{"formula": "IrBr2Cl6", "sg": "C2/c", "xc": "r2SCAN+rVV10", "magnetic moment [μB/formula unit]": 0.00}
{"formula": "BaIr", "sg": "Pm3̄m", "xc": "DFT-PBE", "magnetic moment [μB/formula unit]": 0.00}
{"formula": "Nb₂C (diniobium carbide)", "sg": "Pnma", "xc": "DFT (LDA)", "net moment [μB/formula unit]": 0.00}
{"formula": "Ni₂Fe₂Co₃", "sg": "Cm", "xc": "DFT-r2SCAN", "remark": "another spin order may be lower", "magnetic moment [μB per formula unit]": 12.05}
{"formula": "ZnTiN2", "sg": "I-42d", "xc": "DFT-r2SCAN", "magnetic moment [μB per formula unit]": 0.00}
{"formula": "LiZn₂Al", "sg": "P6̄m2", "xc": "DFT-r2SCAN", "net moment per formula unit [μB]": 0.00}
{"formula": "TiCo₄Cu", "sg": "F4̄3m", "xc": "rev-vdW-DF2", "total magnetic moment [μB/formula unit]": 3.83}
{"formula": "antiperovskite SrPt₃P", "xc": "r2SCAN+rVV10", "net magnetic moment [μB/formula unit]": 0.00}
{"formula": "FeCu₂PtNi₄", "sg": "P4mm", "xc": "DFT-PBE", "remark": "another spin order may be lower", "total magnetic moment per formula unit [μB]": 5.13}
{"formula": "VRuPtAu", "sg": "Pmmm", "xc": "LDA (VWN)", "total magnetic moment per formula unit [μB]": 0.47}
{"formula": "Fe5Co2Sn", "sg": "I4/mmm", "xc": "MS-B86bl", "remark": "another spin order may be lower", "total spin moment per formula unit [μB]": 17.13}
{"formula": "Y₂ScTiGe₂", "sg": "Pccm", "xc": "DFT-r2SCAN", "total magnetic moment per formula unit [μB]": 0.46}
{"formula": "Cs₃Pt", "sg": "Pnma", "xc": "DFT-r2SCAN", "remark": "the magnetic order is undecided", "magnetic moment [μB/formula unit]": 0.63}
{"formula": "Li₂SrSnTe₄", "sg": "I4̄2m", "xc": "DFT-HSE06", "net magnetic moment [μB per formula unit]": 0.00}
{"formula": "CuScGaO4", "sg": "R3m", "xc": "DFT-PBEsol", "total spin moment [μB per formula unit]": 0.83}
{"formula": "K8Ag2WS8", "sg": "C2", "xc": "DFT-r2SCAN", "total spin moment [μB/formula unit]": 0.00}
{"formula": "KHI₂", "sg": "C2/m", "xc": "r2SCANh", "net magnetic moment [μB/formula unit]": 0.00}
{"formula": "Cu₂MnSnOSe₃", "sg": "Cm", "xc": "DFT-r2SCAN", "remark": "another spin order may be lower", "net magnetic moment [μB/formula unit]": 4.99}
{"formula": "MnNiPd₃", "sg": "Cmcm", "xc": "DFT-r2SCAN", "total magnetic moment [μB/formula unit]": 0.00}
{"formula": "GeSe2", "sg": "Ibam", "xc": "HSE06+D3", "net moment [μB/formula unit]": 0.00}
{"formula": "Pd₁₂P₁₁S₁₃", "sg": "P1", "xc": "DFT-r2SCAN", "magnetic moment [μB per formula unit]": 0.00}
{"formula": "In₂S₅", "sg": "C2/m", "xc": "r2SCAN+rVV10", "net moment [μB per formula unit]": 0.00}
{"formula": "Nb3Sn2B4", "sg": "Cmmm", "xc": "DFT-r2SCAN", "magnetic moment [μB/formula unit]": 0.00}
{"formula": "La₂NiVO₆", "sg": "R3̄", "xc": "DFT-r2SCAN", "magnetic moment [μB/formula unit]": 1.0}